Computed values

With r²SCAN, we obtain for tetragonal CaAcOs<sub>2</sub>N<sub>4</sub> (space group I4/mmm, #139) a distance to the convex hull of 0.0 meV atom⁻¹, a cohesive energy of 5.81 eV atom⁻¹, a N(E<sub>F</sub>) of 0.26 per eV per atom, a bare linear specific-heat coefficient γ<sub>b</sub> of 4.96 mJ/(mol K²), a volumetric mass density of 10.1 g cm⁻³ and a formation energy per atom including spin-orbit coupling of -0.674 eV atom⁻¹.
With r2SCAN+rVV10, we obtain for tetragonal ordered ZrGe<sub>0.5</sub>Si<sub>0.5</sub>Te (space group P-4m2, #115) a distance to the convex hull of 4 meV atom⁻¹, a cohesive energy of 5.22 eV atom⁻¹, a N(E<sub>F</sub>) of 0.19 per eV per atom, a bare linear specific-heat coefficient γ<sub>b</sub> of 1.38 mJ/(mol K²), a volumetric mass density of 6.60 g cm⁻³ and a formation energy per atom including spin-orbit coupling of -0.910 eV atom⁻¹.
Calculations on La2PdAl7 (space group I41md) with r²SCAN yield a distance to the convex hull of 0.0 meV atom⁻¹, a cohesive energy of 4.32 eV atom⁻¹, a N(E<sub>F</sub>) of 0.22 per eV per atom, a bare linear specific-heat coefficient γ<sub>b</sub> of 5.1 mJ/(mol K²) and a volumetric mass density of 4.59 g cm⁻³.
Calculations on Pu5Ru3 (space group I4/mcm) with r²SCAN yield a distance to the convex hull of 3 meV atom⁻¹, a cohesive energy of 4.62 eV atom⁻¹, a N(E<sub>F</sub>) of 1.59 per eV per atom, a bare linear specific-heat coefficient γ<sub>b</sub> of 29.92 mJ/(mol K²), a volumetric mass density of 14.44 g cm⁻³ and a formation energy per atom including spin-orbit coupling of -0.273 eV atom⁻¹. As measured, it has a density of 14.8 g/cm³ (W5Si3 type).
With r²SCAN, we obtain for tetragonal TiNi<sub>2</sub>Rh (space group P4/mmm, #123) a distance to the convex hull of 0.0 meV atom⁻¹, a cohesive energy of 5.41 eV atom⁻¹, a N(E<sub>F</sub>) of 0.46 per eV per atom, a bare linear specific-heat coefficient γ<sub>b</sub> of 4.36 mJ/(mol K²) and a volumetric mass density of 9.03 g cm⁻³.
With r²SCAN, we obtain for tetragonal Mg<sub>2</sub>MnAu<sub>9</sub> (space group P4/mmm, #123) a distance to the convex hull of 30 meV atom⁻¹, a cohesive energy of 3.44 eV atom⁻¹, a N(E<sub>F</sub>) of 0.31 per eV per atom, a bare linear specific-heat coefficient γ<sub>b</sub> of 8.8 mJ/(mol K²), a volumetric mass density of 15.05 g cm⁻³ and a formation energy per atom including spin-orbit coupling of -0.332 eV atom⁻¹.
With r2SCAN+U+rVV10, we obtain for monoclinic NiIBr<sub>4</sub> (space group C2/c, #15) a distance to the convex hull of 115 meV atom⁻¹, a N(E<sub>F</sub>) of 0.31 per eV per atom, a bare linear specific-heat coefficient γ<sub>b</sub> of 4.38 mJ/(mol K²), a volumetric mass density of 4.53 g cm⁻³ and a formation energy per atom including spin-orbit coupling of -0.251 eV atom⁻¹.
With r²SCAN, we obtain for monoclinic Sc<sub>2</sub>Ti<sub>4</sub>Ge<sub>3</sub>C<sub>3</sub> (space group C2/c, #15) a distance to the convex hull of 77 meV atom⁻¹, a cohesive energy of 5.97 eV atom⁻¹, a N(E<sub>F</sub>) of 0.36 per eV per atom, a bare linear specific-heat coefficient γ<sub>b</sub> of 10.2 mJ/(mol K²) and a volumetric mass density of 5.20 g cm⁻³.